crystal, space group, functional, result
BaKAs, "F-43m, #216", PBEsol+D3(BJ), cell volume V 437.5 Å³; number of atoms in the cell 12
BaSr2MoN4, Pmn21, DFT (r2SCAN), cell volume V 324.0 Å³; number of atoms in the cell 16
rock salt gallium telluride, "Fm-3m, #225", DFT (r2SCAN), cell volume V (Z = 4) 201.6 Å³
GaY2C, "R-3m, #166", DFT (PBEsol), "cell volume V (hexagonal axes, Z = 3) 246.0 Å³"
boron antimonide, "F-43m, #216", DFT (PBEsol), cell volume V 143.3 Å³; number of atoms in the cell 8
SrTa8O14, Pbam, DFT (r2SCAN), cell volume V 564.9 Å³; number of formula units Z 2
SnPtP, "P21/c, #14", DFT (r2SCAN), cell volume V 232.1 Å³; number of atoms in the cell 12
NaBrCl2, "R-3m, #166", DFT-LDA, cell volume V (hexagonal axes) 285.6 Å³; number of atoms in the cell 12
Rh3Fe2Cr, "Cmmm, #65", DFT (r2SCAN), cell volume V (Z = 4) 326.6 Å³
Mg2SeTe, "P4/mmm, #123", DFT-LDA, cell volume V 91.60 Å³; number of formula units Z 1
SnHfO4, "I41/a, #88", DFT (PBEsol), cell volume V 268.4 Å³; number of formula units Z 4; volume per atom 11.18 Å³
NiErSrH5, "P21/m, #11", DFT (r2SCAN), cell volume V 174.2 Å³; number of formula units Z 2
Y2Tl2S3O, "Pm, #6", MACE-MPA-0 (machine-learned potential), cell volume V (Z = 1) 200.9 Å³
LaSb9As, P4/nmm, DFT (PBEsol), cell volume V 617.5 Å³; number of atoms in the cell 22
SnNaF2Br, "P21/m, #11", DFT (r2SCAN), cell volume V (Z = 2) 206.8 Å³
Al3Pd2Ru2Sc, "P-4m2, #115", DFT (r2SCAN), cell volume V 114.6 Å³; number of formula units Z 1